At the DFT (r2SCAN) level, Ba4CuZn2Si20 [Ama2] shows an electrons per atom (filled shells, Ba 5p) of 6.0, a band centre from the Fermi level (filled shells, Ba 5p) of -14.52 eV, an electrons per atom (filled shells, Cu 3d) of 9.7, a band centre from the Fermi level (filled shells, Cu 3d) of -3.56 eV, an electrons per atom (filled shells, Zn 3d) of 9.9 and a band centre from the Fermi level (filled shells, Zn 3d) of -7.73 eV.
According to DFT (r2SCAN), orthorhombic Mg<sub>5</sub>La [Cmmm] has an electrons per atom (filled shells, La 5d) of 3.5, a band centre from the Fermi level (filled shells, La 5d) of -1.24 eV, an electrons per atom (filled shells, La 4f) of 0.1 and a band centre from the Fermi level (filled shells, La 4f) of -0.81 eV.
According to DFT (r2SCAN), orthorhombic In<sub>2</sub>IrY [Cmcm] has an electrons per atom (filled shells, Y 4d) of 2.0, a band centre from the Fermi level (filled shells, Y 4d) of -2.59 eV, an electrons per atom (filled shells, Ir 5d) of 8.2, a band centre from the Fermi level (filled shells, Ir 5d) of -2.44 eV, an electrons per atom (filled shells, In 5s) of 1.1 and a band centre from the Fermi level (filled shells, In 5s) of -6.16 eV.
According to DFT (r2SCAN), MoCr2Ga [P42/mmc] has an electrons per atom (filled shells, Mo 4d) of 5.4, a band centre from the Fermi level (filled shells, Mo 4d) of -2.61 eV, an electrons per atom (filled shells, Cr 3d) of 5.0, a band centre from the Fermi level (filled shells, Cr 3d) of -2.09 eV, an electrons per atom (filled shells, Ga 4s) of 1.1 and a band centre from the Fermi level (filled shells, Ga 4s) of -7.58 eV.
According to r2SCAN+rVV10, CsRbNiH6 [P3m1] has an electrons per atom (filled shells, Cs 5p) of 6.0, a band centre from the valence band top (filled shells, Cs 5p) of -6.96 eV, an electrons per atom (filled shells, Rb 4p) of 6.0, a band centre from the valence band top (filled shells, Rb 4p) of -9.63 eV, an electrons per atom (filled shells, Ni 3d) of 8.7 and a band centre from the valence band top (filled shells, Ni 3d) of -0.76 eV.
According to DFT (r2SCAN), La2NH3 [C2/m] has an electrons per atom (filled shells, H 1s) of 1.2 and a band centre from the valence band top (filled shells, H 1s) of -2.16 eV.
According to DFT (r2SCAN), cubic Zn<sub>2</sub>AgY [Fm-3m] has an electrons per atom (filled shells, Y 4d) of 3.1, a band centre from the Fermi level (filled shells, Y 4d) of -2.05 eV, an electrons per atom (filled shells, Ag 4d) of 9.8, a band centre from the Fermi level (filled shells, Ag 4d) of -4.94 eV, an electrons per atom (filled shells, Zn 3d) of 9.9 and a band centre from the Fermi level (filled shells, Zn 3d) of -7.48 eV.
According to r2SCAN+U, rhombohedral FeCd<sub>2</sub>SbO<sub>6</sub> [R3] has an electrons per atom (filled shells, Cd 4d) of 9.9, a band centre from the valence band top (filled shells, Cd 4d) of -6.54 eV, an electrons per atom (filled shells, Fe 3d) of 5.6, a band centre from the valence band top (filled shells, Fe 3d) of -5.52 eV, an electrons per atom (filled shells, Sb 5s) of 0.7 and a band centre from the valence band top (filled shells, Sb 5s) of -7.94 eV.
According to DFT (r2SCAN), tetragonal Fe<sub>5</sub>TiZr<sub>4</sub> [P4/mmm] has an electrons per atom (filled shells, Zr 4d) of 3.2, a band centre from the Fermi level (filled shells, Zr 4d) of -2.06 eV, an electrons per atom (filled shells, Ti 3d) of 2.9, a band centre from the Fermi level (filled shells, Ti 3d) of -1.74 eV, an electrons per atom (filled shells, Fe 3d) of 6.8 and a band centre from the Fermi level (filled shells, Fe 3d) of -1.90 eV.
According to DFT (r2SCAN), Ca3Zn8Al [R3m] has an electrons per atom (filled shells, Zn 3d) of 10, a band centre from the Fermi level (filled shells, Zn 3d) of -7.56 eV, an electrons per atom (filled shells, Al 3p) of 3.2 and a band centre from the Fermi level (filled shells, Al 3p) of -2.86 eV.
According to DFT (r2SCAN), LaRhIrGe2 [I-4m2, tetragonal] has an electrons per atom (filled shells, La 5d) of 2.1, a band centre from the Fermi level (filled shells, La 5d) of -2.96 eV, an electrons per atom (filled shells, La 4f) of 0.2, a band centre from the Fermi level (filled shells, La 4f) of -2.18 eV, an electrons per atom (filled shells, Rh 4d) of 8.3 and a band centre from the Fermi level (filled shells, Rh 4d) of -3.15 eV.
At the r2SCAN+rVV10 level, C8H18BrNO2SZn [P-1] shows an electrons per atom (filled shells, Br 4p) of 5.7 and a band centre from the valence band top (filled shells, Br 4p) of -1.04 eV.
At the r2SCAN+U level, monoclinic PuAgNa<sub>2</sub>Br<sub>6</sub> [P2<sub>1</sub>/c] shows an electrons per atom (filled shells, Ag 4d) of 9.9, a band centre from the valence band top (filled shells, Ag 4d) of -2.24 eV, an electrons per atom (filled shells, Pu 6d) of 1.9, an electrons per atom (filled shells, Pu 5f) of 5.3, a band centre from the valence band top (filled shells, Pu 5f) of -0.76 eV and an electrons per atom (filled shells, Br 4p) of 5.5.
According to DFT (r2SCAN), rhombohedral Pd<sub>6</sub>La<sub>2</sub>Si [R-3m] has an electrons per atom (filled shells, Si 3p) of 2.8 and a band centre from the Fermi level (filled shells, Si 3p) of -3.85 eV.
At the DFT (r2SCAN) level, orthorhombic Au<sub>2</sub>ScY<sub>3</sub> [Pmc2<sub>1</sub>] shows an electrons per atom (filled shells, Y 4d) of 2.2, a band centre from the Fermi level (filled shells, Y 4d) of -1.73 eV, an electrons per atom (filled shells, Sc 3d) of 1.7, a band centre from the Fermi level (filled shells, Sc 3d) of -1.21 eV, an electrons per atom (filled shells, Au 5d) of 9.5 and a band centre from the Fermi level (filled shells, Au 5d) of -5.12 eV.
At the DFT (r2SCAN) level, trigonal Na<sub>4</sub>UO<sub>11</sub>C<sub>3</sub> shows an electrons per atom (filled shells, U 6d) of 1.7, a band centre from the valence band top (filled shells, U 6d) of -3.53 eV, an electrons per atom (filled shells, U 5f) of 2.5, a band centre from the valence band top (filled shells, U 5f) of -1.63 eV, an electrons per atom (filled shells, C 2p) of 1.4 and a band centre from the valence band top (filled shells, C 2p) of -5.35 eV.
At the DFT (r2SCAN) level, cubic PdAs<sub>3</sub> [Im-3] shows an electrons per atom (filled shells, Pd 4d) of 9.0, a band centre from the Fermi level (filled shells, Pd 4d) of -4.19 eV, an electrons per atom (filled shells, As 4s) of 1.7, a band centre from the Fermi level (filled shells, As 4s) of -11.37 eV, an electrons per atom (filled shells, As 4p) of 3.3 and a band centre from the Fermi level (filled shells, As 4p) of -4.05 eV.
At the r2SCAN+U level, monoclinic Fe<sub>3</sub>BaCsF<sub>12</sub> [C2/c] shows an electrons per atom (filled shells, Cs 5p) of 6.0, a band centre from the valence band top (filled shells, Cs 5p) of -4.92 eV, an electrons per atom (filled shells, Ba 5p) of 6.0, a band centre from the valence band top (filled shells, Ba 5p) of -9.19 eV, an electrons per atom (filled shells, Fe 3d) of 5.5 and a band centre from the valence band top (filled shells, Fe 3d) of -5.25 eV.
At the DFT (r2SCAN) level, tetragonal SnPd<sub>6</sub>La [P4/mmm] shows an electrons per atom (filled shells, Sn 5s) of 1.4, a band centre from the Fermi level (filled shells, Sn 5s) of -7.77 eV, an electrons per atom (filled shells, Sn 5p) of 2.3 and a band centre from the Fermi level (filled shells, Sn 5p) of -4.51 eV.
According to DFT (r2SCAN), Na4CePu3S8 [R-3m] has an electrons per atom (filled shells, Ce 5d) of 1.8, an electrons per atom (filled shells, Ce 4f) of 1.2, a band centre from the valence band top (filled shells, Ce 4f) of -0.33 eV, an electrons per atom (filled shells, Pu 6d) of 2.0, an electrons per atom (filled shells, Pu 5f) of 5.3 and a band centre from the valence band top (filled shells, Pu 5f) of -1.09 eV.
According to DFT (r2SCAN), cubic SnAuLaSr [F-43m] has an electrons per atom (filled shells, Sn 5s) of 1.5, a band centre from the Fermi level (filled shells, Sn 5s) of -7.23 eV, an electrons per atom (filled shells, Sn 5p) of 3.5 and a band centre from the Fermi level (filled shells, Sn 5p) of -1.62 eV.
According to r2SCAN+rVV10, monoclinic MgPb<sub>2</sub>O<sub>2</sub>Cl<sub>2</sub> [C2/m] has an electrons per atom (filled shells, Pb 6s) of 1.8, a band centre from the valence band top (filled shells, Pb 6s) of -5.55 eV, an electrons per atom (filled shells, Pb 6p) of 1.1, a band centre from the valence band top (filled shells, Pb 6p) of -2.47 eV, an electrons per atom (filled shells, O 2p) of 5.1 and a band centre from the valence band top (filled shells, O 2p) of -2.09 eV.
According to DFT (r2SCAN), monoclinic CaZrP<sub>2</sub>O<sub>8</sub> [C2/m] has an electrons per atom (filled shells, Zr 4d) of 1.7, a band centre from the valence band top (filled shells, Zr 4d) of -4.21 eV, an electrons per atom (filled shells, P 3p) of 1.0, a band centre from the valence band top (filled shells, P 3p) of -5.03 eV, an electrons per atom (filled shells, O 2p) of 5.0 and a band centre from the valence band top (filled shells, O 2p) of -2.80 eV.
At the r2SCAN+U level, monoclinic ScFeF<sub>5</sub> [P2<sub>1</sub>/c] shows an electrons per atom (filled shells, Fe 3d) of 6.1, a band centre from the valence band top (filled shells, Fe 3d) of -3.23 eV, an electrons per atom (filled shells, Sc 3d) of 1.0, a band centre from the valence band top (filled shells, Sc 3d) of -5.69 eV, an electrons per atom (filled shells, F 2p) of 5.6 and a band centre from the valence band top (filled shells, F 2p) of -4.98 eV.
According to DFT (r2SCAN), SrPdPt2Ga4 [R-3m] has an electrons per atom (filled shells, Ga 4p) of 2.2 and a band centre from the Fermi level (filled shells, Ga 4p) of -3.73 eV.
According to r2SCAN+U, monoclinic PuAcNa<sub>2</sub>O<sub>6</sub> [P2<sub>1</sub>/c] has an electrons per atom (filled shells, Pu 5f) of 4.7, a band centre from the valence band top (filled shells, Pu 5f) of -1.68 eV, an electrons per atom (filled shells, O 2p) of 4.6 and a band centre from the valence band top (filled shells, O 2p) of -1.71 eV.
At the r2SCAN+rVV10 level, orthorhombic Pd<sub>5</sub>Ba<sub>2</sub>Sb<sub>4</sub> [Fmmm] shows an electrons per atom (filled shells, Sb 5p) of 3.7 and a band centre from the Fermi level (filled shells, Sb 5p) of -3.37 eV.
At the DFT (r2SCAN) level, Pt12Al3Sb [P4/mmm] shows an electrons per atom (filled shells, Sb 5p) of 3.0 and a band centre from the Fermi level (filled shells, Sb 5p) of -6.03 eV.
At the DFT (r2SCAN) level, orthorhombic Ga<sub>3</sub>Hf<sub>2</sub> [Fdd2] shows an electrons per atom (filled shells, Hf 5d) of 3.1, a band centre from the Fermi level (filled shells, Hf 5d) of -2.05 eV, an electrons per atom (filled shells, Ga 4s) of 1.0, a band centre from the Fermi level (filled shells, Ga 4s) of -6.90 eV, an electrons per atom (filled shells, Ga 4p) of 2.2 and a band centre from the Fermi level (filled shells, Ga 4p) of -3.51 eV.
At the DFT (r2SCAN) level, Sc4NiIrCu2 [R-3m] shows an electrons per atom (filled shells, Cu 3d) of 9.7 and a band centre from the Fermi level (filled shells, Cu 3d) of -3.40 eV.
At the DFT (r2SCAN) level, rhombohedral Y<sub>4</sub>Ba<sub>3</sub>O<sub>9</sub> [R32] shows an electrons per atom (filled shells, Ba 5p) of 5.9, a band centre from the valence band top (filled shells, Ba 5p) of -10.90 eV, an electrons per atom (filled shells, Y 4d) of 1.3, a band centre from the valence band top (filled shells, Y 4d) of -1.79 eV, an electrons per atom (filled shells, O 2p) of 5.1 and a band centre from the valence band top (filled shells, O 2p) of -1.18 eV.
At the DFT (r2SCAN) level, tetragonal Ca<sub>2</sub>SrBa<sub>3</sub> [P4/mmm] shows an electrons per atom (filled shells, Ba 5p) of 6.0 and a band centre from the Fermi level (filled shells, Ba 5p) of -14.50 eV.